Computed values

r2SCAN+U gives Ce$_{2}$Cl$_{5}$F$_{2}$ in Cmmm a volume of the conventional unit cell of 539.1 Å³ and a number of atoms in the cell of 18.
r2SCAN+D3(BJ) gives AlB7P8 in Pmm2 a unit cell volume (Z = 1) of 274.1 Å³ and a volume per atom of 17.13 Å³.
r2SCAN+U gives CsU2O6 in Imma a unit cell volume (36 atoms) of 705.2 Å³ and a volume per atom of 19.59 Å³.
r2SCAN+rVV10 predicts that Cu$_{5}$Mo in R$\bar{3}$c has a unit cell volume (hexagonal axes) of 440.4 Å³ and a number of atoms in the cell of 36.
DFT (r2SCAN) gives Fe$_{21}$Ti$_{2}$B$_{6}$ in Fm$\bar{3}$m a conventional cell volume (116 atoms) of 1230 Å³ and a volume per atom of 10.60 Å³.
BLYP gives sperrylite (PtAs$_{2}$) a conventional cell volume (12 atoms) of 238.6 Å³.
hybrid DFT (HSE06) gives Zn$_{4}$MgSe$_{2}$STe$_{2}$ in Cm a unit cell volume of 507.2 Å³ and a number of formula units Z of 2.
r2SCAN+D3(BJ) predicts that BiAg$_{2}$SbO$_{2}$S$_{2}$ in Imma has a cell volume V of 546.8 Å³ and a number of formula units Z of 4.